Simulation summary

Task: estimate the DFT (r2SCAN) result for NbRu₂Pt (space group C2/m).
Answer: volume of the unit cell (8 atoms) 118.1 Å³ and volume per atom 14.76 Å³

Q: What does SevenNet-l3i5 (machine-learned potential) give for Gd2CN2O2 (space group P-3m1)?
A: The volume of the unit cell is 103.8 Å³, the number of formula units Z is 1 and the volume per atom is 14.83 Å³.

Q: What does DFT (PBEsol) give for Ge₂Sb₂Se₂Te₃ (space group Cm)?
A: The volume of the unit cell (18 atoms) is 506.2 Å³ and the volume per atom is 28.12 Å³.

Task: estimate the rev-vdW-DF2 result for WOBr4 (space group I4).
Answer: volume of the unit cell 314.0 Å³ and number of atoms in the cell 12

Task: estimate the DFT (PBEsol) result for PdPtSb₂ (space group P3̄m1).
Answer: volume of the unit cell (Z = 1) 81.56 Å³ and volume per atom 20.39 Å³

Q: What does r²SCAN+rVV10 give for magnesium cyanamide (space group R3̄m)?
A: The volume of the unit cell (hexagonal axes, Z = 3) is 129.1 Å³ and the volume per atom is 10.76 Å³.

Task: estimate the GFN1-xTB (tight binding) result for zinc-blende titanium carbide (space group F4̄3m).
Answer: volume of the unit cell 95.74 Å³, number of formula units Z 4 and volume per atom 11.97 Å³

Task: estimate the MACE-MPA-0+D3(BJ) (machine-learned potential) result for CsLiO₈BrCl (space group R3m).
Answer: volume of the unit cell (hexagonal axes, 36 atoms) 615.2 Å³ and volume per atom 17.09 Å³

Q: What does DFT (r2SCAN) give for titanium monohydride (space group P3̄m1)?
A: The volume of the unit cell (Z = 3) is 58.20 Å³ and the volume per atom is 9.700 Å³.

Q: What does MACE-MPA-0 (machine-learned potential) give for Ni₃In₂ (space group P3̄m1)?
A: The volume of the unit cell is 79.96 Å³ and the number of atoms in the cell is 5.

Task: estimate the PBE0 result for magnesium aluminate spinel (space group Fd3̄m).
Answer: volume of the unit cell (56 atoms) 527.0 Å³

Q: What does DFT (r2SCAN) give for NiZr4Te8 (space group P-3m1)?
A: The volume of the unit cell (13 atoms) is 364.3 Å³.

Task: estimate the PET-OMat-S (machine-learned potential) result for NiAgCu2Al6 (space group P3m1).
Answer: volume of the unit cell 152.7 Å³ and number of formula units Z 1

Task: estimate the DFT (r2SCAN) result for CrTaAs2 (space group P-3m1).
Answer: volume of the unit cell (4 atoms) 69.54 Å³ and volume per atom 17.38 Å³

Task: estimate the DFT-LDA result for Ga₆AsSb₅ (space group Pmm2).
Answer: volume of the unit cell 327.0 Å³ and number of formula units Z 1

Q: What does PET-OMat-S (machine-learned potential) give for Hf3TaTi4Si8 (space group Pm)?
A: The volume of the unit cell (16 atoms) is 253.3 Å³.